Computed values

With r2SCAN+rVV10 with HSE06 band edges, we obtain for B₆As(01-12) (R-3m)/CuAlS₂(101) (I-42d) a valence band step from the substrate to the film of 0.0303 eV and a conduction band step from the substrate to the film of 0.286 eV.